At the HSE06 level, PtSi₂ (Pnnm, orthorhombic) shows a conventional cell volume (6 atoms) of 94.47 Å³.